Computed values

NiCo<sub>2</sub>Mo<sub>3</sub>Si<sub>3</sub> in P3m1 / DFT (r2SCAN) / elastic constant C33: 310.1 GPa / elastic constant C44: 42.15 GPa / Poisson's ratio (Hill average): 0.410 / longitudinal speed of sound in a polycrystal: 5.986 km/s / transverse speed of sound in a polycrystal: 2.342 km/s / elastic Debye temperature: 326.9 K
MnWO4 in P2/c / BEEF-vdW / elastic constant C33: 239 GPa / elastic constant C44: 51.4 GPa / elastic constant C66: 20.9 GPa
Pd3NiSb8 in R-3 / DFT (PBEsol) / elastic constant C33: 136.7 GPa / elastic constant C44: 46.70 GPa / Poisson's ratio (Hill average): 0.332 / longitudinal speed of sound in a polycrystal: 4.196 km/s / transverse speed of sound in a polycrystal: 2.106 km/s / elastic Debye temperature: 248.1 K
La2NOCl in P3m1, on the lattice of Ac2NOCl / DFT (r2SCAN) / elastic constant C33: 51.31 GPa / elastic constant C44: 17.22 GPa / Poisson's ratio (Hill average): 0.238 / longitudinal speed of sound in a polycrystal: 3.581 km/s / transverse speed of sound in a polycrystal: 2.099 km/s / elastic Debye temperature: 242.2 K